Computed values

Q: What does r2SCAN+SOC give for Na$_{2}$GeOSe$_{2}$ [Cmc2$_{1}$]?
A: The VB spin splitting is 5 meV, the valence-band spin-splitting strength α$_{v}$ is 0.10 eV Å, the conduction band spin-splitting energy is 0.00 meV and the k-linear conduction-band spin-splitting coefficient is 0.10 eV Å.

Task: estimate the r2SCAN+rVV10 result for C$_{8}$H$_{4}$Br$_{3}$N [P2$_{1}$/c].
Answer: m$_{h}$* along c 5.0 mₑ and effective mass of holes in the b direction 19 mₑ

Task: estimate the r2SCAN+rVV10 result for A15 W(111) on a hexagonal Co(0001) substrate.
Answer: work of separation (WoS) 4.80 J/m2, shortest nearest-neighbor distance across the interface 2.37 Å and V$_{CPD}$ -0.68 eV

Q: What does r2SCAN meta-GGA give for CaSc$_{2}$Pd$_{4}$Zn [R$\bar{3}$m]?
A: The absolute value of eQV_zz/h at the scandium nucleus is 13.7 MHz, the highest-frequency Sc NQR line is 2.94 MHz, the zz component of the Zn electric-field-gradient tensor in its principal axis system is -2.97 ×10²¹ V/m², the electric field gradient asymmetry η at the zinc nucleus is 0.00, the absolute value of eQV_zz/h at the zinc nucleus is 8.75 MHz and the highest-frequency Zn NQR line is 2.63 MHz.

Q: What does r2SCAN+rVV10 give for amorphous Si81La19 oxide (remark: a learned potential made the glass)?
A: The material density is 3.137 g/cc, the E is 65.886 GPa, the average coordination number of the cations is 4.515, the average distance between bonded atoms is 1.874 Å and the energy of formation ΔE$_{f}$ is -3.113 eV per atom.

Q: What does r2SCAN+rVV10 give for C$_{8}$H$_{22}$Br$_{2}$Si$_{3}$ [C2/c]?
A: The zz component of the Br electric-field-gradient tensor in its principal axis system is 72.0 ×10²¹ V/m², the electric field gradient asymmetry η at the bromine nucleus is 0.02, the absolute value of eQV_zz/h at the bromine nucleus is 537 MHz and the highest-frequency Br NQR line is 269 MHz.

Q: What does r2SCAN meta-GGA give for MgPdSn [F$\bar{4}$3m]?
A: The heat of formation is -0.6 eV per atom.

Task: estimate the r2SCAN+rVV10 result for LiCeI$_{4}$ [P2/m].
Answer: volume per atom 39 Å³/atom

Q: What does r2SCAN meta-GGA give for Zn$_{4}$Se$_{3}$S [I$\bar{4}$2m]?
A: The computed band gap is 2.0 eV.

Task: estimate the r2SCAN+rVV10 result for WSeS [P$\bar{3}$m1].
Answer: hydrostatic pressure coefficient of the energy gap -24.2 meV/GPa, computed volumetric deformation potential of the energy gap 0.99 eV, computed volume deformation potential of the minimum direct band gap -1.34 eV and bulk modulus 40.7 GPa

Q: What does r2SCAN meta-GGA give for Ba3TeO6 [R-3]?
A: The stiffness coefficient c$_{11}$ is 145 GPa, the stiffness coefficient c$_{12}$ is 83.2 GPa, the stiffness coefficient c$_{13}$ is 69.6 GPa, the stiffness coefficient c$_{33}$ is 139 GPa, the stiffness coefficient c$_{44}$ is 28.2 GPa and the stiffness coefficient c$_{14}$ is -22.6 GPa.

Task: estimate the r2SCAN meta-GGA result for RuRh$_{3}$Be$_{16}$Al$_{4}$ [P3m1].
Answer: r2SCAN full-QHA average linear CTE at 300 K 9.1 ×10⁻⁶ K⁻¹ and degree of cancellation of the positive thermal expansivity contribution by negative-γ phonon modes at T = 300 K (r2SCAN meta-GGA) 0.00 %

Q: What does Eliashberg theory (on r2SCAN's linear response, with PBEsol's spin-orbit correction) give for BiPdTe [P2$_{1}$3]?
A: The r2SCAN electronic specific heat coefficient γ, including any spin-orbit correction is 5.79 mJ/(mol K²), the r2SCAN superconducting critical temperature from the anisotropic Eliashberg equations with any spin–orbit coupling (SOC) correction applied is 0.6 K, the r2SCAN e-ph coupling parameter λ (incl. SOC correction, if any) is 0.46, the T$_{c}$ from the isotropic Eliashberg equations using r2SCAN with any SOC correction applied is 0.5 K, the intrinsic London penetration depth from r²SCAN, with any correction for spin-orbit coupling is 76 nm and the intrinsic coherence length ξ$_{0}$ (r²SCAN, SOC-corrected where applicable) is 791 nm.

Q: What does r2SCAN meta-GGA give for LaSi3N5 [P212121]?
A: The stiffness coefficient c$_{11}$ is 352 GPa, the stiffness coefficient c$_{12}$ is 117 GPa, the stiffness coefficient c$_{13}$ is 116 GPa, the stiffness coefficient c$_{22}$ is 348 GPa, the stiffness coefficient c$_{23}$ is 119 GPa and the stiffness coefficient c$_{33}$ is 228 GPa.

Q: What does r2SCAN+rVV10 give for Cs$_{2}$AgAsSe$_{4}$ [P$\bar{1}$]?
A: The heat of formation is -0.7 eV per atom.

Task: estimate the r2SCAN meta-GGA result for CaPd3PtB [P6/mmm].
Answer: CIELAB lightness L* 78, a* coordinate in CIELAB color space -2, CIELAB b* 2 and chroma in the CIE L*a*b* colour space 3

Task: estimate the TPSS result for MgP4 [P21/c].
Answer: heat of formation -0.4 eV per atom

Q: What does r2SCAN meta-GGA give for Ba2HoTaO6 [Fm-3m]?
A: The B/G is 1.69, the longitudinal elastic wave velocity (v$_{l}$) is 5.93 km s⁻¹, the transverse sound velocity is 3.41 km s⁻¹, the mean sound velocity v$_{m}$ is 3.78 km s⁻¹, the Θ$_{D}$ is 456 K and the minimum lattice thermal conductivity κ$_{min}$ is 1.2 W/(m·K).

Task: estimate the r2SCAN+rVV10 with HSE06 band edges result for a film of NaRhO$_{2}$(0001) on Ba$_{4}$As$_{2}$O(001).
Answer: VBO (NaRhO$_{2}$ − Ba$_{4}$As$_{2}$O) -0.62 eV and CBO (NaRhO$_{2}$ − Ba$_{4}$As$_{2}$O) 1.49 eV

Q: What does HSE06 hybrid DFT give for alpha-LiIO$_{3}$?
A: The total (electronic + ionic) dielectric constant is 7.
As measured, LiIO3 (P63) has a static permittivity of 6.6 (for longitudinal-wave transducer element).

Task: estimate the r2SCAN+SOC result for conduction-band electrons in Ba$_{5}$Se$_{4}$S [Immm].
Answer: highest power factor normalised by the relaxation time at 300 K 9.7 ×10¹⁰ W/(m K² s), highest power factor normalised by the relaxation time at 600 K 28 ×10¹⁰ W/(m K² s) and highest power factor normalised by the relaxation time at 900 K 51 ×10¹⁰ W/(m K² s)

Task: estimate the r2SCAN+rVV10 result for SrCu$_{2}$O$_{2}$(100) on a GeSb$_{2}$Te$_{4}$(0001) substrate.
Answer: work of separation (WoS) 0.59 J/m2, shortest nearest-neighbor distance across the interface 2.49 Å and interface dipole potential -0.44 eV

Q: What does r2SCAN+U give for CuMnFeO4 [P4122]?
A: The m$_{e}$* (DOS) is 4.0 mₑ, the effective density of states in the conduction band at 300 K is 2e+20 per cm³, the gap to the next-higher conduction band in the same spin channel is 0.00 eV, the E$_{CBM}$(opposite spin) − E$_{CBM}$ is 1.63 eV, the effective hole mass is 2.1 mₑ and the m$_{h}$* (DOS) is 1.8 mₑ.

Q: What does r2SCAN meta-GGA give for CrCo$_{5}$Ga$_{4}$ [P4/mmm]?
A: The occupation n_4p per Ga atom is 2.4 and the occupied Ga 4p band center relative to the Fermi level is -4.51 eV.

Q: What does r2SCAN meta-GGA give for Sc$_{5}$MgNi$_{4}$ [P4/mmm]?
A: The occupation n_3d per Sc atom is 2.0, the occupied Sc 3d band center relative to the Fermi level is -2.02 eV, the occupation n_3d per Ni atom is 8.9 and the occupied Ni 3d band center relative to the Fermi level is -2.15 eV.

Q: What does r2SCAN meta-GGA give for Co4Ga3Sn [R-3m]?
A: The heat of formation is 0.0 eV per atom.

Task: estimate the r2SCAN meta-GGA result for NaYSiO$_{4}$ [Pnma].
Answer: one-dimensional r.m.s. amplitude of vibration of sodium atoms at 0 K 0.063 Å, one-dimensional r.m.s. amplitude of vibration of yttrium atoms at 0 K 0.035 Å, one-dimensional r.m.s. amplitude of vibration of silicon atoms at 0 K 0.041 Å and one-dimensional r.m.s. amplitude of vibration of oxygen atoms at 0 K 0.057 Å

Task: estimate the r2SCAN+rVV10 result for ScH$_{2}$Br [R$\bar{3}$m] (T/K = 300).
Answer: κ-weighted median phonon group velocity for transport along the least conductive direction 1.9 km s⁻¹ and median relaxation time of heat-carrying phonons along the lowest-κ direction 49 ps

Q: What does r2SCAN+rVV10 give for CsPbBr$_{2}$Cl [Cmcm]?
A: The a-axis electron effective mass is 0.33 mₑ, the electron effective mass along c is 1.6 mₑ and the effective mass of electrons along the crystallographic b axis is 2.0 mₑ.

Q: What does r2SCAN meta-GGA give for Pd2Ag3 [P4/mmm]?
A: The resistivity–mean free path product along the worst axis is 15.9 ×10⁻¹⁶ Ω m².

Task: estimate the r2SCAN meta-GGA result for Ca2CmNbO6 [Pc].
Answer: volume per atom 13 Å³/atom

Task: estimate the r2SCAN meta-GGA result for PrOs2Si2 [I4/mmm].
Answer: reflectance at a wavelength of 450 nm 37 %, reflectance at a wavelength of 550 nm 38 %, reflectance at a wavelength of 633 nm 40 % and reflectance at a wavelength of 650 nm 41 %